DFT results

BiCrBPTe6 in Pca21 | r2SCAN+rVV10 | E_form 0.0 eV per atom